Computed values

According to r²SCAN, ScIrGa2 [Cmcm] (+3% uniaxial strain along [010]) has a lowest zone-centre optic mode frequency (negative when imaginary) of 60.95 cm⁻¹.
At the PET-OMat-S (machine-learned potential) level, Cu<sub>5</sub>Ga [Cmmm, No. 65] shows a lowest zone-centre optic mode frequency (negative when imaginary) of 129.5 cm⁻¹.